First-principles data

formula & space group & method & remark & mixing energy relative to OsAlO$_4$ and OsInO$_4$ in the P21/c structure [meV/atom] \\
\hline
ordered OsAl$_{0.5}$In$_{0.5}$O$_4$ & P$\bar{1}$ & rev-vdW-DF2 & doubtful: it includes the strain energy of another functional's geometry & 19.16 \\